{"compound": "GaP (gallium phosphide)", "method": "AM05", "conventional cell volume [Å³]": 161.0, "number of atoms in the cell": 8, "volume per atom [Å³]": 20.12}